Calculated properties

With DFT (r2SCAN), we obtain for the (102) surface of FePt2Zn [P4/mmm] (ending in FePt2Zn over FePt2Zn) a Fe magnetic moment (topmost sites, within atomic spheres) of 3.44 μB. Calculations on the (001) surface of Ca2CuFeO3Se [P4/nmm] (ending in half a plane of Cu over Se) with DFT (r2SCAN) yield a Fe magnetic moment (topmost sites, within atomic spheres) of 3.60 μB. Calculations on BaDy2NiO5(011) [Immm] (a half layer of Ba termination above O) with r2SCAN+U (remark: 4f moments left out) yield a Ni magnetic moment (topmost sites, within atomic spheres) of 1.59 μB. With DFT (r2SCAN), we obtain for the (0001) surface of rhombohedral Cr2S3 [R-3] (ending in half a plane of Cr over 3 S) a Cr magnetic moment (topmost sites, within atomic spheres) of 2.69 μB. With DFT (r2SCAN), we obtain for YMnSi(001) [P4/nmm] (Y termination above Si) a Mn magnetic moment (topmost sites, within atomic spheres) of 3.42 μB. With DFT (r2SCAN), we obtain for C16 Zr2Fe(211) (Fe termination above Zr) a Fe magnetic moment (topmost sites, within atomic spheres) of 2.75 μB. Calculations on NpPt(001) [Cmcm] (NpPt termination above NpPt) with DFT (r2SCAN) yield a Np magnetic moment (topmost sites, within atomic spheres) of 3.73 μB. With DFT (r2SCAN), we obtain for the (100) surface of lutetium nickelate (LuNiO3) [Imma] (a half layer of O termination above LuNiO) a Ni magnetic moment (topmost sites, within atomic spheres) of 0.93 μB. Calculations on ErCoSi(100) [Pnma] (Si termination above Co) with DFT (r2SCAN) (remark: 4f moments left out) yield a Co magnetic moment (topmost sites, within atomic spheres) of 0.03 μB. With DFT (r2SCAN), we obtain for Ti6In2N(10-10) [P-3m1] (TiIn termination above 2 Ti) a Ti magnetic moment (topmost sites, within atomic spheres) of 0.67 μB. Calculations on FePdTeO6(100) [P4_2nm] (O termination above 2 O) with DFT (r2SCAN) yield a Fe magnetic moment (topmost sites, within atomic spheres) of 3.52 μB and a Pd magnetic moment (topmost sites, within atomic spheres) of 0.39 μB. With r2SCAN+U, we obtain for SrNi2V2O8(100) [I4_1cd] (V termination above O) a Ni magnetic moment (topmost sites, within atomic spheres) of 1.65 μB. With DFT (r2SCAN), we obtain for Ba6Fe8S15(110) [I4/m] (a half layer of Ba2S termination above S) a Fe magnetic moment (topmost sites, within atomic spheres) of 3.32 μB. With r2SCAN+U, we obtain for the (010) surface of Mn2As2O7 [C2/m] (ending in Mn over 2 O) a Mn magnetic moment (topmost sites, within atomic spheres) of 4.09 μB. Calculations on xenotime ytterbium phosphate(110) (2 O termination above YbP) with DFT (r2SCAN) yield an Yb magnetic moment (topmost sites, within atomic spheres) of 0.88 μB. Calculations on Pd(AsF6)2(01-1) [P-1] (F termination above F and F) with r2SCAN+rVV10 yield a Pd magnetic moment (topmost sites, within atomic spheres) of 1.45 μB. Calculations on D019 Fe3Sn(10-11) (2 Fe termination above Sn) with DFT (r2SCAN) yield a Fe magnetic moment (topmost sites, within atomic spheres) of 2.92 μB. Calculations on Sr2La2MgRuO8(010) [P-1] (a half layer of O termination above SrLa, O, O, MgRuO2, O, O, SrLa, 2 O, SrLa, O, O, MgRuO2, O, O, SrLa, 2 O and SrLa) with DFT (r2SCAN) yield a Ru magnetic moment (topmost sites, within atomic spheres) of 1.45 μB. With DFT (r2SCAN), we obtain for Sc4Co7Ge6(100) [Im-3m] (a half layer of Sc4Co2 termination above Ge) a Co magnetic moment (topmost sites, within atomic spheres) of 1.68 μB. Calculations on EuMo6S8(001) [P-1] (a half layer of Eu termination above S) with DFT (r2SCAN) yield a Eu magnetic moment (topmost sites, within atomic spheres) of 6.60 μB. Calculations on CuTi2O2(PO4)2(100) [P2_1/c] (a half layer of Cu termination above O) with DFT (r2SCAN) yield a Cu magnetic moment (topmost sites, within atomic spheres) of 0.64 μB. With DFT (r2SCAN), we obtain for Mn3Co(011) [Immm] (a half layer of Mn termination above Mn and Co) a Mn magnetic moment (topmost sites, within atomic spheres) of 3.99 μB and a Co magnetic moment (topmost sites, within atomic spheres) of 1.69 μB. Calculations on the (110) surface of Mg2NiRh5B2 [P4/mbm] (ending in half a plane of Ni over MgRh2) with DFT (r2SCAN) yield a Ni magnetic moment (topmost sites, within atomic spheres) of 1.23 μB. Calculations on the (01-1) surface of Cu9O2(PO4)4(OH)2 [P-1] (ending in O over Cu) with DFT (r2SCAN) yield a Cu magnetic moment (topmost sites, within atomic spheres) of 0.58 μB.